Ba-Ca compound Ba5Ca (Amm2), V_Ca^×, supercell of 36 atoms by DFT-r2SCAN -> density of states within about 0.4 eV of the Fermi level 1.644 states/eV per atom
Au-In compound AuIn (P63/mmc) by HSEsol -> density of states within about 0.4 eV of the Fermi level 0.339 states/eV per atom
W-Al compound W2Al (I4/mcm) by MS2 -> density of states within about 0.4 eV of the Fermi level 0.664 states/eV per atom
La2Ir3AgSb4 (lanthanum iridium silver antimonide) (P-4m2) by DFT-HSE06 -> density of states within about 0.4 eV of the Fermi level 0.363 states/eV per atom
body-centered cubic Ta by vdW-DF3-opt2 -> density of states within about 0.4 eV of the Fermi level 1.349 states/eV per atom
Ru7Rh (P-6m2) by LDA (VWN) -> density of states within about 0.4 eV of the Fermi level 0.880 states/eV per atom
Ti-Co-Ni-Al compound TiCoNiAl (P4222) by DFT-HSE06 -> density of states within about 0.4 eV of the Fermi level 0.535 states/eV per atom
Pd4Zn2SnGe (palladium zinc tin germanide) (P4/mmm), Li_Zn (8-fold site), 1 of 8 replaced by DFT-PBEsol -> density of states within about 0.4 eV of the Fermi level 0.396 states/eV per atom
NbMoSe4 (niobium molybdenum selenide) (Pmma) by rVV10 -> density of states within about 0.4 eV of the Fermi level 0.617 states/eV per atom, shear modulus (Hill average) 24.66 GPa, Young's modulus (Hill average) 63.09 GPa, highest zone-centre vibration of the computed cell 302.0 cm⁻¹, energy relative to the Pmmn order 0.768 meV/atom, Poisson's ratio (Hill average) 0.279
C20H20F6O4PS12 (P-1), uniaxially strained by -1.5% along [010] by rVV10 -> density of states within about 0.4 eV of the Fermi level 0.067 states/eV per atom
Mg-Zn-Pb-Bi compound MgZnPb2Bi4 (P4/mmm), m/n superlattice, m = 2, n = 2 by DFT-HSE06 -> density of states within about 0.4 eV of the Fermi level 0.444 states/eV per atom
Sc2Ti2BiSb (scandium titanium bismuth antimonide) (I4mm), Si_Sb, 1 of 5 replaced by DFT-r2SCAN -> density of states within about 0.4 eV of the Fermi level 1.061 states/eV per atom
Mg-Ir-Zn compound MgIrZn2 (I-4m2), Au_Mg, 1 of 9 replaced by DFT-r2SCAN -> density of states within about 0.4 eV of the Fermi level 0.354 states/eV per atom
hcp Al, Ge_Al, 3.12% Ge doping by DFT-r2SCAN -> density of states within about 0.4 eV of the Fermi level 0.384 states/eV per atom
Ti2WC2Si (P3m1), H_i^×, supercell of 48 atoms by DFT-PBEsol -> density of states within about 0.4 eV of the Fermi level 0.393 states/eV per atom
Ta-W-Cr compound TaWCr2 (P4/mmm) by DFT (LDA) -> density of states within about 0.4 eV of the Fermi level 0.634 states/eV per atom
TiNb6C2N5 (Imm2) by DFT-HSE06 -> density of states within about 0.4 eV of the Fermi level 0.344 states/eV per atom
Y2ZnAl (Amm2), Cd substituting for Zn, 1 in 6 by DFT-PBEsol -> density of states within about 0.4 eV of the Fermi level 1.005 states/eV per atom
TiW2TaCo8 (P3m1) by DFT-r2SCAN -> density of states within about 0.4 eV of the Fermi level 1.099 states/eV per atom, spin polarisation near the Fermi level -30.50 %, largest spin moment on one atom 1.736 μB
Hf3SnSe8 (hafnium tin selenide) (P2) by PBEsol+D3(BJ)-ATM -> density of states within about 0.4 eV of the Fermi level 0.225 states/eV per atom
Ta-Mo-Co-Pt compound TaMoCo4Pt2 (Amm2), Pt_Ta^×, supercell of 32 atoms by BEEF-vdW -> density of states within about 0.4 eV of the Fermi level 0.912 states/eV per atom, spin polarisation near the Fermi level -22.63 %, net spin moment of the cell 14.52 μB, largest spin moment on one atom 1.212 μB
PbY4PTe2 (Imma) by r²SCAN+rVV10 -> density of states within about 0.4 eV of the Fermi level 0.264 states/eV per atom
CrAu2Ni (I-4m2) by TASK -> density of states within about 0.4 eV of the Fermi level 0.773 states/eV per atom, spin polarisation near the Fermi level -24.49 %, largest spin moment on one atom 3.876 μB
CoPt3 (Pmmm) by optB88-vdW -> density of states within about 0.4 eV of the Fermi level 1.311 states/eV per atom, spin polarisation near the Fermi level -26.00 %, largest spin moment on one atom 1.920 μB; vs experiment: CoPt3 (L1_2 ordered, Pm-3m): ordered moment = 1.64 μB (for Co, bulk, chemically ordered, polarized neutron scattering)